- Sc6Co2Rh [Immm]: r2SCAN (remark: metallic, and in good metals electrons carry most of the heat) bulk over shear modulus 2.45, longitudinal sound speed 5.27 km/s, transverse sound speed 2.71 km/s, mean sound speed 3.03 km/s, Debye temperature 339 K, minimum lattice thermal conductivity 0.84 W/(m K)
- monoclinic InSiTe3 [C2/m]: r2SCAN+rVV10 bulk over shear modulus 1.77, longitudinal sound speed 2.88 km/s, transverse sound speed 1.64 km/s, mean sound speed 1.82 km/s, Debye temperature 171 K, minimum lattice thermal conductivity 0.34 W/(m K)
- CuMnFeS4 [P4122]: r2SCAN bulk over shear modulus 2.21, longitudinal sound speed 5.75 km/s, transverse sound speed 3.06 km/s, mean sound speed 3.41 km/s, Debye temperature 395 K, minimum lattice thermal conductivity 1.0 W/(m K)
- LaRuIn [C2/m]: r2SCAN (remark: metallic, and in good metals electrons carry most of the heat) bulk over shear modulus 2.32, longitudinal sound speed 3.66 km/s, transverse sound speed 1.91 km/s, mean sound speed 2.14 km/s, Debye temperature 221 K, minimum lattice thermal conductivity 0.50 W/(m K)